First-principles data

## BiK₄Na₂P (P-6m2, no. 187)
r2SCAN results
cell volume: 278.3 Å³
number of atoms in the cell: 8
volume per atom: 34.79 Å³

## S₃SeVZr (Pm, no. 6)
rVV10 results
unit-cell volume (Z = 1): 127.3 Å³

## YCm₃(PO₄)₄ (Cm, no. 8)
r2SCAN results
unit cell volume: 610.1 Å³
number of atoms in the cell: 48
volume per atom: 12.71 Å³

## tungsten titanium silicide WTi₃Si₄ (Pm, no. 6)
PET-OMat-S (machine-learned potential) results
cell volume V (8 atoms): 117.1 Å³